According to DFT (r2SCAN), K2CN2 [C2/m] has a volume of the conventional unit cell (10 atoms) of 179.2 Å³.
According to DFT-PBEsol, copper gallium selenide (CuGaSe$_2$) [P4/mmm, No. 123] has a volume of the conventional unit cell (Z = 1) of 70.86 Å³.
According to DFT-PBEsol, C12A7 (Ca$_{12}$Al$_{14}$O$_{33}$) [I-4, No. 82] has a volume of the conventional unit cell of 1711 Å³ and a number of formula units Z of 2.
According to DFT (r2SCAN), RbCd$_2$BO$_3$BrCl [R3, No. 146] has a volume of the conventional unit cell (hexagonal axes) of 713.1 Å³ and a number of atoms in the cell of 27.